First-principles data

[SevenNet-l3i5 (machine-learned potential)] Sc4InGaC2 (space group P-6m2, No. 187): volume of the conventional unit cell (8 atoms) = 145.1 Å³
[PET-OMat-S (machine-learned potential)] CoRuGeSi (space group P21, No. 4): volume of the conventional unit cell (Z = 2) = 103.4 Å³
[r2SCAN] tantalum diphosphide (space group P6/mmm, No. 191): volume of the conventional unit cell (Z = 1) = 43.77 Å³, volume per atom = 14.59 Å³
[r2SCAN] CaY(BO3)(CO3) (space group P2/c, No. 13): volume of the conventional unit cell = 733.2 Å³, number of formula units Z = 6
[PBE+D3(BJ)] AlB3As4 (space group P-6m2): volume of the conventional unit cell = 158.4 Å³, number of formula units Z = 1
[r²SCAN+rVV10] potassium triiodomercurate(II) (space group Pna21, No. 33): volume of the conventional unit cell = 811.6 Å³, number of atoms in the cell = 20
[r2SCAN] Lu2Ni15Zn2 (space group R-3m, No. 166): volume of the conventional unit cell (hexagonal axes) = 698.2 Å³, number of atoms in the cell = 57
[r2SCAN] Ba7LaMnNb15O48 (space group P1, No. 1): volume of the conventional unit cell (Z = 1) = 995.8 Å³
[B1WC] SiGe (space group P4122): volume of the conventional unit cell = 168.0 Å³, number of formula units Z = 4
[PBEsol] CsRb2AuF4 (space group Imm2, No. 44): volume of the conventional unit cell = 345.9 Å³, number of formula units Z = 2
[optB88-vdW] boron nitride (space group P-6m2, No. 187): volume of the conventional unit cell (4 atoms) = 35.28 Å³
[r²SCAN+rVV10] RbIO2Cl2 (space group Cmcm, No. 63): volume of the conventional unit cell = 648.2 Å³, number of atoms in the cell = 24
[PBE] Lu4Pt3Ge2 (space group P-62m, No. 189): volume of the conventional unit cell = 181.5 Å³, number of atoms in the cell = 9
[PET-OMAD-S+D3(BJ) (machine-learned potential)] Mg2GeSiN4 (space group I-4): volume of the conventional unit cell (16 atoms) = 175.4 Å³
[r²SCAN+rVV10] NiSbSe (space group P213): volume of the conventional unit cell (12 atoms) = 223.9 Å³, volume per atom = 18.66 Å³
[PET-OMat-S (machine-learned potential)] fcc nickel: volume of the conventional unit cell (4 atoms) = 43.06 Å³
[revPBE+D3(BJ)] magnesium dioxide (space group R-3m, No. 166): volume of the conventional unit cell (hexagonal axes, Z = 3) = 93.10 Å³, volume per atom = 10.34 Å³
[r²SCAN+rVV10] K2LaCo4Ge4 (space group I4/mmm): volume of the conventional unit cell (22 atoms) = 438.5 Å³, volume per atom = 19.93 Å³
[r²SCAN+rVV10] NdOsSi (space group P4/nmm, No. 129): volume of the conventional unit cell (Z = 2) = 123.0 Å³, volume per atom = 20.50 Å³
[PBEsol] Cd5Hg2Te7 (space group R3m, No. 160): volume of the conventional unit cell (hexagonal axes) = 1449 Å³, number of atoms in the cell = 42
[PBEsol] InAl2BN4 (space group P-42m, No. 111): volume of the conventional unit cell = 81.78 Å³, number of atoms in the cell = 8
[r2SCAN] AgNb3O8 (space group P21/c, No. 14): volume of the conventional unit cell (48 atoms) = 602.4 Å³, volume per atom = 12.55 Å³
[rev-vdW-DF2] bismuth disulfide (space group C2/m, No. 12): volume of the conventional unit cell (24 atoms) = 573.8 Å³
[r2SCAN] PbGeSi3 (space group R3m, No. 160): volume of the conventional unit cell (hexagonal axes, 30 atoms) = 724.1 Å³